Calculated properties

Within r2SCAN with spin–orbit coupling, p-type transport in LaYCu2O2Te2 [P4mm, #99] is found to have a Seebeck coefficient α for a doping density of 1e+18/cm³ at 300 K of 433 μV/K, a Seebeck coefficient α for a doping density of 1e+19/cm³ at 300 K of 245 μV/K, a Seebeck coefficient α for a doping density of 1e+20/cm³ at 300 K of 110 μV/K and a Seebeck coefficient α for a doping density of 1e+21/cm³ at 300 K of 46 μV/K.
AcCoSbO6 [C2, #5] was studied in r2SCAN+U, where its modulus of the Co atomic spin moment with SO coupling equals 0.97 μ_B.
ZrCuSi2 (zirconium copper silicide) [P4/nmm, #129] was studied in r2SCAN+SOC, where its volume per atom equals 15.5 Å3/atom.
N-type carriers in CZTS [I-4, #82] was studied in HSE06 with spin–orbit coupling, where its Seebeck coefficient α for a doping density of 1e+18/cm³ at 300 K equals -277 μV/K, its Seebeck coefficient α for a doping density of 1e+19/cm³ at 300 K equals -111 μV/K and its Seebeck coefficient α for a doping density of 1e+20/cm³ at 300 K equals -33 μV/K.
Within DFT-r2SCAN, La2Ni5B4 [C2/m] is found to have a main component V_zz of the EFG tensor at La of -6.87 ×10²¹ V/m², a lanthanum electric field gradient (EFG) asymmetry parameter of 0.71, an absolute value of eQV_zz/h at the lanthanum nucleus of 34.2 MHz and a frequency of the uppermost La NQR line of 6.93 MHz.
Within r2SCAN+rVV10, amorphous Hf0.64Si0.22Al0.14O1.93 (remark: a learned potential made the glass) is found to have a mass density of 7.226 g cm⁻³, a Young's modulus E of 133.759 GPa, an average cation coordination number of 5.568, an average distance between bonded atoms of 1.991 angstrom and a formation energy per atom of -3.470 eV atom⁻¹.
TlAgHfSe2S [P21/m, #11] was studied in r2SCAN+rVV10, where its average Bader volume per Tl atom equals 28.9 Å^3, its average Bader volume per Ag atom equals 18.5 Å^3, its average Bader volume per Hf atom equals 12.8 Å^3, its average Bader volume per Se atom equals 29.3 Å^3 and its average Bader volume per S atom equals 25.4 Å^3.
Within DFT-r2SCAN, the Sc-Mn-Ni-Ga compound Sc2MnNiGa4 [Amm2, #38] is found to have a bulk modulus B of 104 GPa.
Within r2SCAN+rVV10, C7H12Cl3CuNO [P-1, #2] is found to have a main component V_zz of the EFG tensor at N of 1.93 ×10²¹ V/m², a nitrogen electric field gradient (EFG) asymmetry parameter of 0.62, an absolute value of eQV_zz/h at the nitrogen nucleus of 0.954 MHz, a frequency of the uppermost N NQR line of 0.862 MHz, a main component V_zz of the EFG tensor at Cu of -12.7 ×10²¹ V/m² and a copper electric field gradient (EFG) asymmetry parameter of 0.56.
La2RuIr3Ga4 [P-4m2] was studied in DFT-r2SCAN, where its shear modulus G equals 33.1 GPa, its elastic modulus equals 92.0 GPa, its Poisson's coefficient ν equals 0.39, its ρ equals 10.8 g cm⁻³, its bulk modulus B equals 137 GPa and its universal elastic anisotropy (A_U) equals 0.30.
Within DFT-r2SCAN, the Ag-In-Ga compound AgIn2Ga [P4/mmm, #123] is found to have an Ag 4d projected DOS at the Fermi level (states/eV per Ag atom) of 0.044, an In 5s projected DOS at the Fermi level (states/eV per In atom) of 0.11, an In 5p projected DOS at the Fermi level (states/eV per In atom) of 0.32, a Ga 4s projected DOS at the Fermi level (states/eV per Ga atom) of 0.12 and a Ga 4p projected DOS at the Fermi level (states/eV per Ga atom) of 0.25.
Within DFT-r2SCAN, the (021) facet of Mg-In compound Mg5In2 [Ibam, #72] (outermost layer Mg, subsurface Mg and MgIn2) is found to have a surface relaxation Δz of the outer Mg atoms (relative to the slab center, outward positive) of -0.28 angstrom.
Within PET-MAD-S 1.6 (machine-learned potential), Sc6SnGeN [F-43m] is found to have an isotropic aggregate V_S of 2.723 km s⁻¹ and a Debye temperature Θ_D from the average sound velocity of 339.2 K.
Within DFT (LDA), YScCu2 [P4/mmm] is found to have a computed band-gap energy of 0.00 eV.
Within r2SCAN+rVV10, NaSr2Cd2Sb3 (sodium strontium cadmium antimonide) [Pnma, #62] is found to have a heat of formation of -0.81 eV atom⁻¹.
the Co-Ni compound CoNi8 [I4/mmm, #139] was studied in r2SCAN with spin–orbit coupling, where its μ₀M_spin equals 0.94 T.
the Fe-Pt-Cu compound Fe2Pt4Cu3 [C2/m, #12] was studied in r2SCAN with spin–orbit coupling, where its μ₀M_spin equals 0.74 T.
Within r2SCAN+rVV10 with HSE06 band edges, F on O's site in C6H6NNaO3S [P21/c] (site 4e at 0.09 0.24 0.46) is found to have a transition level ε(0/1-) measured from the VBM of 2.72 eV and a transition level ε(0/1-) measured down from the CBM of 1.41 eV.
Pd8Bi2P (palladium bismuth phosphide) [Immm, #71] was studied in DFT-r2SCAN, where its elastic modulus c44 equals 20.0 GPa, its elastic modulus c55 equals 36.9 GPa and its elastic modulus c66 equals 16.7 GPa.
A neutral indium self-interstitial in YIn3Te4 (yttrium indium telluride) [R-3m, #166] (32-atom supercell, referenced to the pure elements) was studied in DFT-r2SCAN (remark: doubtful), where its ΔE_f equals 0.91 eV.
the Ca-Au-In-Al compound Ca2Au4InAl3 [P-4m2, #115] was studied in DFT-r2SCAN, where its Ca 3d projected DOS at the Fermi level (states/eV per Ca atom) equals 0.42, its Au 5d projected DOS at the Fermi level (states/eV per Au atom) equals 0.086, its In 5s projected DOS at the Fermi level (states/eV per In atom) equals 0.045, its In 5p projected DOS at the Fermi level (states/eV per In atom) equals 0.45 and its Al 3p projected DOS at the Fermi level (states/eV per Al atom) equals 0.51.
Interstitial Zn in cubic Sc2O3 [Ia-3] was studied in r2SCAN with HSE06 band edges (remark: further charges may be stable), where its zero-phonon transition energy for hole capture by the q = 0 defect equals 4.13 eV, its structural relaxation energy after a defect of charge 0 captures a hole equals 1.08 eV, its mean phonon energy of the q → q + 1 hole-capture transition with q = 0 equals 66 meV, its lower bound on the Huang–Rhys factor S for hole capture in charge state 0 equals 16.3, its ΔE_b (classical, nonradiative hole capture, q = 0) equals 2.15 eV and its emission peak energy for radiative hole capture in charge state 0 equals 3.05 eV.
Within rVV10, Bi substituting for Te (site 1 of 2) in Pt4S3Se3Te2 [P1] (1 in 4) is found to have a substitution energy of 0.23 eV.
Ru4Zn2SnGe [P4/mmm] was studied in DFT-r2SCAN, where its computed band-gap energy equals 0.00 eV.
Ru5CuGa6 [Immm] was studied in DFT-r2SCAN, where its ħω_p equals 3.99 eV, its square root of the mean-square Fermi velocity equals 4.85 ×10⁵ m/s, its bulk resistivity × electron mean free path equals 16.7 ×10⁻¹⁶ Ω m², its smallest principal plasma frequency equals 3.12 eV, its maximum Drude plasma frequency equals 4.91 eV and its ρλ along the most favorable axis equals 12.2 ×10⁻¹⁶ Ω m².
The (11-20) surface of YCuZnAs2 [P3m1] (ending in YCuZnAs2 over YCuZnAs2, from the bulk band edges) was studied in DFT-HSE06, where its surface ionization potential equals 3.99 eV.
Within MS-B86bl, SnSi6C3Ge4 [Cm, #8] is found to have a R at 589 nm of 51.74 %, a n(589 nm) of 4.360, a 589 nm extinction coefficient of 2.722, a n(193 nm) of 1.395 and a 193 nm extinction coefficient of 2.294.
the Ta-Fe-Co compound Ta4FeCo [I422, #97] was studied in DFT-r2SCAN, where its bulk modulus B equals 214 GPa.
Sr3La(CN2)2F5 [Cm] was studied in HSE06+D3, where its computed minimum vertical gap between the valence and conduction bands equals 5.72 eV, its ρ equals 4.55 g cm⁻³ and its energy above the lowest-energy combination of other phases equals 1 meV atom⁻¹.
Within DFT-r2SCAN, the La-Pd-Ga compound La2Pd3Ga5 [Ibam, #72] is found to have a heat of formation of -0.86 eV atom⁻¹.
HgSnSe [Cmcm] was studied in r2SCAN+rVV10, where its average Bader charge of Hg equals -0.04 e, its average Bader charge of Sn equals 0.87 e and its average Bader charge of Se equals -0.83 e.
Within PET-MAD-S 1.6+D3(BJ) (machine-learned potential), a two-dimensional structure of In7GaSe8 (indium gallium selenide) [R3m, #160] (2-layer-thick film) is found to have an energy of cleavage of 0.32 J/m².